DFT results

r2SCAN + SOC gives conduction electrons in Ba2Cu2O3 (C2/m, monoclinic) a peak thermoelectric power factor per relaxation time at 300 K of 11 ×10¹⁰ W/(m K² s), a peak thermoelectric power factor per relaxation time at 600 K of 30 ×10¹⁰ W/(m K² s) and a peak thermoelectric power factor per relaxation time at 900 K of 44 ×10¹⁰ W/(m K² s).
r2SCAN + SOC gives conduction electrons in spinel tritin tetranitride (Fd-3m, cubic) (remark: The undoped crystal's own electrons and holes change the coefficient by 10 μV/K or more up to 10¹⁸ per cm³ at 900 K, and the second set's often at heavier doping and lower temperature too. Those values hang on the gap, and on giving electrons and holes the same relaxation time. r2SCAN usually makes a gap too narrow. HSE06 gives these bands a gap of 1.64 eV) a peak thermoelectric power factor per relaxation time at 300 K of 1.4 ×10¹⁰ W/(m K² s), a peak thermoelectric power factor per relaxation time at 600 K of 3.8 ×10¹⁰ W/(m K² s) and a peak thermoelectric power factor per relaxation time at 900 K of 6.8 ×10¹⁰ W/(m K² s).
HSE06 + SOC predicts that electrons in PtS (P42/mmc) has a peak τ-scaled power factor σS²/τ at 300 K under the constraint abs(S) ≥ 100 μV K⁻¹ of 11 ×10¹⁰ W/(m K² s).
r2SCAN + SOC predicts that holes in half-Heusler TaFeSb (F-43m, cubic) (remark: The undoped crystal's own electrons and holes change the coefficient by 10 μV/K or more up to 10¹⁸ per cm³ at 900 K, and the second set's often at heavier doping and lower temperature too. Those values hang on the gap, and on giving electrons and holes the same relaxation time. HSE06 gives these bands a gap of 1.57 eV) has a peak thermoelectric power factor per relaxation time at 300 K of 30 ×10¹⁰ W/(m K² s), a peak thermoelectric power factor per relaxation time at 600 K of 80 ×10¹⁰ W/(m K² s) and a peak thermoelectric power factor per relaxation time at 900 K of 120 ×10¹⁰ W/(m K² s).